Computed values

- ZrPdSi (space group No. 62): r²SCAN shear modulus 98 GPa, Young's modulus 246 GPa
- ScNiCuSn (space group No. 216): r²SCAN shear modulus 50.0 GPa, Young's modulus 133 GPa, Poisson ratio 0.33, density 7.66 g/cm³, hydrostatic bulk modulus 127 GPa, universal anisotropy index 1.6
- Na3Sr3GaAs4 (space group No. 186): r²SCAN+rVV10 shear modulus 24 GPa, Young's modulus 60 GPa
- HfZr2Fe3 (space group No. 123): r²SCAN shear modulus 65.4 GPa, Young's modulus 169 GPa, Poisson ratio 0.29, density 9.21 g/cm³, hydrostatic bulk modulus 134 GPa, universal anisotropy index 0.70
- Sr2Zn3InAl4 (space group No. 115): r²SCAN shear modulus 39.7 GPa, Young's modulus 96.9 GPa, Poisson ratio 0.22, density 4.58 g/cm³, hydrostatic bulk modulus 57.7 GPa, universal anisotropy index 0.37
- lutetium(III) hydride (space group No. 165): r²SCAN shear modulus 65.3 GPa, Young's modulus 158 GPa, Poisson ratio 0.21, density 8.61 g/cm³, hydrostatic bulk modulus 89.3 GPa, universal anisotropy index 0.39 [experimental value: density = 8.36 g/cm³ (hexagonal), bulk modulus = 90 GPa (hexagonal (hcp metal sublattice), pressure derivative fixed at 4, equation of state fit)]
- Rb2CaThSe4 (space group No. 10): r²SCAN+rVV10 shear modulus 21.7 GPa, Young's modulus 54.3 GPa, Poisson ratio 0.25, density 4.92 g/cm³, hydrostatic bulk modulus 36.6 GPa, universal anisotropy index 0.66
- Ba2Cd3Bi4 (space group No. 64): r²SCAN shear modulus 17 GPa, Young's modulus 44 GPa
- Fe3Co (space group No. 123): r²SCAN shear modulus 106 GPa, Young's modulus 270 GPa
- Ba2NiSeO6 (space group P63mc): r²SCAN+U shear modulus 61 GPa, Young's modulus 154 GPa
- Rb3Ba4Ca8Si5As2 (space group P4/mmm): r²SCAN+rVV10 shear modulus 15 GPa, Young's modulus 35 GPa
- Cu6Zn (space group No. 148): r²SCAN shear modulus 54.1 GPa, Young's modulus 145 GPa, Poisson ratio 0.34, density 9.05 g/cm³, hydrostatic bulk modulus 155 GPa, universal anisotropy index 2.0
- HfMoFe4Ga2 (space group P4/mmm): r²SCAN shear modulus 84 GPa, Young's modulus 211 GPa
- Mg2VO3 (space group No. 12): r²SCAN+U shear modulus 125 GPa, Young's modulus 302 GPa
- Heusler ScNi2Al: r²SCAN shear modulus 66.8 GPa, Young's modulus 174 GPa, Poisson ratio 0.30, density 5.80 g/cm³, hydrostatic bulk modulus 145 GPa, universal anisotropy index 0.32
- EuAl2Si2 (space group P-3m1): r²SCAN shear modulus 44.9 GPa, Young's modulus 110 GPa, Poisson ratio 0.22, density 4.06 g/cm³, hydrostatic bulk modulus 64.2 GPa, universal anisotropy index 0.34
- LaYPd2Ga2 (space group No. 164): r²SCAN shear modulus 18.1 GPa, Young's modulus 50.5 GPa, Poisson ratio 0.40, density 7.52 g/cm³, hydrostatic bulk modulus 73.6 GPa, universal anisotropy index 0.97
- BaGa(BO3)F2 (space group No. 176): r²SCAN shear modulus 43 GPa, Young's modulus 109 GPa
- V5Co (space group Cmmm): r²SCAN shear modulus 67 GPa
- Sc2Ta3C4 (space group No. 12): r²SCAN shear modulus 150 GPa, Young's modulus 364 GPa, Poisson ratio 0.22, density 9.83 g/cm³, hydrostatic bulk modulus 213 GPa, universal anisotropy index 0.12
- YMgPd2Ga2 (space group No. 164): r²SCAN shear modulus 33.5 GPa, Young's modulus 90.2 GPa, Poisson ratio 0.35, density 7.04 g/cm³, hydrostatic bulk modulus 93.7 GPa, universal anisotropy index 1.4
- weberite-type La3TaO7: r²SCAN shear modulus 72 GPa, Young's modulus 183 GPa
- sodium hexafluorostannate(IV) (space group No. 136): r²SCAN shear modulus 17.7 GPa, Young's modulus 46.5 GPa, Poisson ratio 0.31, density 3.61 g/cm³, hydrostatic bulk modulus 41.0 GPa, universal anisotropy index 2.1 [experimental value: Na2SnF6 (tetragonal): density = 3.64 g/cm³]
- ScReAl (space group No. 74): r²SCAN shear modulus 78 GPa, Young's modulus 201 GPa
- Ba2GaAl4Si3 (space group No. 115): r²SCAN shear modulus 34.9 GPa, Young's modulus 87.7 GPa, Poisson ratio 0.26, density 4.02 g/cm³, hydrostatic bulk modulus 60.3 GPa, universal anisotropy index 0.76
- Ti6Ga2As (space group P-62m): r²SCAN shear modulus 77.3 GPa, Young's modulus 195 GPa, Poisson ratio 0.26, density 5.67 g/cm³, hydrostatic bulk modulus 135 GPa, universal anisotropy index 0.20
- Cu3Au-type NiPt3: r²SCAN shear modulus 95 GPa, Young's modulus 254 GPa
- Sr3In2P4 (space group No. 15): r²SCAN+rVV10 shear modulus 29.1 GPa, Young's modulus 73.5 GPa, Poisson ratio 0.26, density 4.22 g/cm³, hydrostatic bulk modulus 50.3 GPa, universal anisotropy index 0.56 [experimental value: Sr3In2P4 (orthorhombic, Pnnm): density = 4.28 g/cm³ (X-ray density)]
- Nb2SiC (space group No. 194): r²SCAN shear modulus 117 GPa, Young's modulus 298 GPa, Poisson ratio 0.27, density 6.74 g/cm³, hydrostatic bulk modulus 215 GPa, universal anisotropy index 0.95
- HfFeSi (space group No. 189): r²SCAN shear modulus 101 GPa, Young's modulus 249 GPa
- GdAsTe (space group No. 62): r²SCAN shear modulus 45 GPa, Young's modulus 109 GPa
- Ca3CuAg (space group No. 11): r²SCAN shear modulus 13.1 GPa, Young's modulus 34.6 GPa, Poisson ratio 0.32, density 3.47 g/cm³, hydrostatic bulk modulus 31.2 GPa, universal anisotropy index 1.5